α-CuAlCl4 was studied in r²SCAN, where its total magnetic moment per formula unit equals 0.00 μB.